Calculated properties

Ag1 Te2 Y1 (100) (space group P4̄2₁m, No. 113), outermost layer Te, subsurface YAg / r2SCAN+rVV10 / tensile surface stress averaged over directions: 0.9 N/m
Dy1 Te2 Tl1 (011̄2) (space group R3̄m, No. 166), outermost layer Te, subsurface TlDy / r2SCAN+rVV10 (remark: 4f levels left out) / tensile surface stress averaged over directions: 0.2 N/m
Ca3 Sb4 Sr2 (010) (space group P2₁/c, No. 14), outermost layer Sr, subsurface Ca / r2SCAN+rVV10 / tensile surface stress averaged over directions: -0.2 N/m
Li3NbO4 (space group P2/c), (011) surface, ending in Li2O over O / DFT-r2SCAN / tensile surface stress averaged over directions: 0.0 N/m
As4 Cd1 Ga2 Sn1 (001) (space group I4̄2m, No. 121), outermost layer half a layer of Ga, subsurface 2 As / r2SCAN+rVV10 / tensile surface stress averaged over directions: 0.0 N/m
Y2NS (space group R-3m), (10-14) surface, ending in Y over NS / DFT-r2SCAN / tensile surface stress averaged over directions: 2.3 N/m
cubic CsGeBr₃ (310), outermost layer half a layer of CsGeBr, subsurface 2 Br / r2SCAN+rVV10 / tensile surface stress averaged over directions: -0.2 N/m
ScPdPtGa (space group F-43m), (100) surface, ending in half a plane of PdPt over ScGa / DFT-r2SCAN / tensile surface stress averaged over directions: 1.8 N/m